First-principles data

r2SCAN predicts that AuAg4Mg in No. 12 has an energy above the ground-state hull of 58 meV atom⁻¹, an atomisation energy per atom of 2.91 eV per atom, a DOS at the Fermi level of 0.27 per eV per atom, a Sommerfeld constant without mass enhancement of 3.78 mJ/(mol K²), a crystallographic density D_x of 10.4 g/cm3 and a ΔH_f (incl. SOC) of -0.146 eV per atom.
r2SCAN+rVV10 gives SrInSe2 in P4/mmm an energy above the ground-state hull of 99 meV atom⁻¹, an atomisation energy per atom of 3.92 eV per atom, a DOS at the Fermi level of 0.31 per eV per atom, a Sommerfeld constant without mass enhancement of 2.96 mJ/(mol K²) and a crystallographic density D_x of 5.37 g/cm3.
r2SCAN+U predicts that BiCuP2O8 in No. 11 has an energy above the ground-state hull of 105 meV atom⁻¹, a DOS at the Fermi level of 0.17 per eV per atom, a Sommerfeld constant without mass enhancement of 4.7 mJ/(mol K²), a crystallographic density D_x of 4.98 g/cm3 and a ΔH_f (incl. SOC) of -1.823 eV per atom.
r2SCAN+rVV10 predicts that Sb4As3Se in No. 6 has an energy above the ground-state hull of 76 meV atom⁻¹, an atomisation energy per atom of 2.88 eV per atom, a DOS at the Fermi level of 0.36 per eV per atom, a Sommerfeld constant without mass enhancement of 6.72 mJ/(mol K²), a crystallographic density D_x of 6.39 g/cm3 and a ΔH_f (incl. SOC) of 0.009 eV per atom.
r2SCAN predicts that GaY2 in No. 62 has an energy above the ground-state hull of 31 meV atom⁻¹, an atomisation energy per atom of 4.21 eV per atom, a DOS at the Fermi level of 0.68 per eV per atom, a Sommerfeld constant without mass enhancement of 4.80 mJ/(mol K²) and a crystallographic density D_x of 5.12 g/cm3.
r2SCAN predicts that Ac2SrK3O6 in No. 12 has an energy above the ground-state hull of 51 meV atom⁻¹, an atomisation energy per atom of 4.86 eV per atom, a DOS at the Fermi level of 0.46 per eV per atom, a Sommerfeld constant without mass enhancement of 13.1 mJ/(mol K²), a crystallographic density D_x of 5.36 g/cm3 and a ΔH_f (incl. SOC) of -2.503 eV per atom.
r2SCAN gives C14 zirconium dialuminide (ZrAl2) an energy above the ground-state hull of 0.0 meV atom⁻¹, an atomisation energy per atom of 4.90 eV per atom, a DOS at the Fermi level of 0.30 per eV per atom, a Sommerfeld constant without mass enhancement of 2.13 mJ/(mol K²) and a crystallographic density D_x of 4.57 g/cm3. As measured, it has a density of 4.561 g/cm³ (X-ray density).
r2SCAN predicts that Au4PtPd4 in No. 139 has an energy above the ground-state hull of 34 meV atom⁻¹, an atomisation energy per atom of 4.04 eV per atom, a DOS at the Fermi level of 0.54 per eV per atom, a Sommerfeld constant without mass enhancement of 11.43 mJ/(mol K²), a crystallographic density D_x of 16.18 g/cm3 and a ΔH_f (incl. SOC) of -0.075 eV per atom.
r2SCAN gives Ga5La4Ca in No. 123 an energy above the ground-state hull of 90 meV atom⁻¹, an atomisation energy per atom of 3.79 eV per atom, a DOS at the Fermi level of 0.50 per eV per atom, a Sommerfeld constant without mass enhancement of 11.8 mJ/(mol K²) and a crystallographic density D_x of 5.95 g/cm3.
r2SCAN gives Y2Cu2Al3 in C2/m an energy above the ground-state hull of 39 meV atom⁻¹, an atomisation energy per atom of 4.29 eV per atom, a DOS at the Fermi level of 0.41 per eV per atom, a Sommerfeld constant without mass enhancement of 6.79 mJ/(mol K²) and a crystallographic density D_x of 4.92 g/cm3.
r2SCAN+rVV10 gives PtAg6Cl12 in No. 148 an energy above the ground-state hull of 21 meV atom⁻¹, an atomisation energy per atom of 2.81 eV per atom, a DOS at the Fermi level of 0.45 per eV per atom, a Sommerfeld constant without mass enhancement of 20.1 mJ/(mol K²), a crystallographic density D_x of 4.91 g/cm3 and a ΔH_f (incl. SOC) of -0.659 eV per atom.
r2SCAN predicts that Zn3AuPd4La2 in No. 115 has an energy above the ground-state hull of 80 meV atom⁻¹, an atomisation energy per atom of 3.88 eV per atom, a DOS at the Fermi level of 0.46 per eV per atom, a Sommerfeld constant without mass enhancement of 10.8 mJ/(mol K²), a crystallographic density D_x of 9.29 g/cm3 and a ΔH_f (incl. SOC) of -0.671 eV per atom.